First-principles data

At the r2SCAN+rVV10 level, tetragonal tin dioxide (110)/cubic SiGe(110) shows a W_sep of 2.27 J/m², a shortest nearest-neighbour distance across the interface of 1.68 Å and an interfacial dipole shift of 0.86 eV.
According to r2SCAN+rVV10, tetragonal BST50(110) [perovskite (100)]/orthorhombic Sr3Sn2O7(100) has a W_sep of 2.95 J/m², a shortest nearest-neighbour distance across the interface of 1.92 Å and an interfacial dipole shift of 2.24 eV.
At the r2SCAN+rVV10 level, triclinic HZO(101) [baddeleyite (-101)]/orthorhombic red lead (100) shows a W_sep of 1.28 J/m², a shortest nearest-neighbour distance across the interface of 2.01 Å and an interfacial dipole shift of -0.04 eV.
According to r2SCAN+rVV10, Cm AlGa3N4(010) [wurtzite (11-20)] on P4/nmm WO3(001) has a W_sep of 0.798 J/m², a shortest nearest-neighbour distance across the interface of 1.84 Å and an interfacial dipole shift of -0.255 eV.